Computed values

- Gd2Cu2InH2 in No. 127: r2SCAN magnetic moment per formula unit 0.00 μB
- Rb2MgMnF6 in Fm-3m: r2SCAN+U (remark: the magnetic order is undecided) magnetic moment per formula unit 0.00 μB